[r²SCAN] Ca2Ag3In5 (Cmc21): plasma frequency = 3.83 eV, rms Fermi velocity = 6.04 ×10⁵ m/s, resistivity times mean free path = 21.7 ×10⁻¹⁶ Ω m², lowest plasma frequency = 2.58 eV, highest plasma frequency = 4.71 eV, resistivity times mean free path along best axis = 15.2 ×10⁻¹⁶ Ω m²
[r²SCAN] BaMg12 (I4/mmm): plasma frequency = 4.00 eV, rms Fermi velocity = 6.36 ×10⁵ m/s, resistivity times mean free path = 21.3 ×10⁻¹⁶ Ω m², lowest plasma frequency = 3.44 eV, highest plasma frequency = 4.95 eV, resistivity times mean free path along best axis = 15.0 ×10⁻¹⁶ Ω m²
[r²SCAN] BaAgZn2 (Cmcm): plasma frequency = 3.96 eV, rms Fermi velocity = 5.43 ×10⁵ m/s, resistivity times mean free path = 19.1 ×10⁻¹⁶ Ω m², lowest plasma frequency = 2.65 eV, highest plasma frequency = 4.65 eV, resistivity times mean free path along best axis = 13.6 ×10⁻¹⁶ Ω m²
[r²SCAN] Ca2GaSn2 (P4/mbm): plasma frequency = 4.31 eV, rms Fermi velocity = 6.82 ×10⁵ m/s, resistivity times mean free path = 19.3 ×10⁻¹⁶ Ω m², lowest plasma frequency = 3.23 eV, highest plasma frequency = 4.76 eV, resistivity times mean free path along best axis = 17.3 ×10⁻¹⁶ Ω m²
[r²SCAN] Ta2Se3 (C2/m): plasma frequency = 1.60 eV, rms Fermi velocity = 2.51 ×10⁵ m/s, resistivity times mean free path = 52.6 ×10⁻¹⁶ Ω m², lowest plasma frequency = 1.21 eV, highest plasma frequency = 1.78 eV, resistivity times mean free path along best axis = 43.5 ×10⁻¹⁶ Ω m²
[r²SCAN] Y7RhS5 (Cmcm): plasma frequency = 2.64 eV, rms Fermi velocity = 3.71 ×10⁵ m/s, resistivity times mean free path = 28.6 ×10⁻¹⁶ Ω m², lowest plasma frequency = 1.49 eV, highest plasma frequency = 3.45 eV, resistivity times mean free path along best axis = 18.0 ×10⁻¹⁶ Ω m²
[r²SCAN] YMn4P2 (P42/mnm): plasma frequency = 1.98 eV, rms Fermi velocity = 1.85 ×10⁵ m/s, resistivity times mean free path = 25.3 ×10⁻¹⁶ Ω m², lowest plasma frequency = 1.78 eV, highest plasma frequency = 2.07 eV, resistivity times mean free path along best axis = 22.8 ×10⁻¹⁶ Ω m²
[r²SCAN] YSc2Al (Immm): plasma frequency = 2.90 eV, rms Fermi velocity = 2.74 ×10⁵ m/s, resistivity times mean free path = 17.1 ×10⁻¹⁶ Ω m², lowest plasma frequency = 2.46 eV, highest plasma frequency = 3.25 eV, resistivity times mean free path along best axis = 13.4 ×10⁻¹⁶ Ω m²
[r²SCAN] YAu2Zn3 (C2/m): plasma frequency = 4.50 eV, rms Fermi velocity = 6.24 ×10⁵ m/s, resistivity times mean free path = 16.4 ×10⁻¹⁶ Ω m², lowest plasma frequency = 3.23 eV, highest plasma frequency = 5.99 eV, resistivity times mean free path along best axis = 9.39 ×10⁻¹⁶ Ω m²
[r²SCAN] Zr5Nb2 (I4/mmm): plasma frequency = 5.13 eV, rms Fermi velocity = 3.89 ×10⁵ m/s, resistivity times mean free path = 7.75 ×10⁻¹⁶ Ω m², lowest plasma frequency = 3.52 eV, highest plasma frequency = 5.77 eV, resistivity times mean free path along best axis = 6.06 ×10⁻¹⁶ Ω m²
[r2SCAN+U] Cu2MnCr3O8 (R-3m): plasma frequency = 0.45 eV, rms Fermi velocity = 0.84 ×10⁵ m/s, resistivity times mean free path = 217 ×10⁻¹⁶ Ω m², lowest plasma frequency = 0.39 eV, highest plasma frequency = 0.55 eV, resistivity times mean free path along best axis = 151 ×10⁻¹⁶ Ω m²
[r²SCAN] MgCu4P3 (P4/mmm): plasma frequency = 3.92 eV, rms Fermi velocity = 6.30 ×10⁵ m/s, resistivity times mean free path = 21.6 ×10⁻¹⁶ Ω m², lowest plasma frequency = 3.74 eV, highest plasma frequency = 4.01 eV, resistivity times mean free path along best axis = 20.8 ×10⁻¹⁶ Ω m²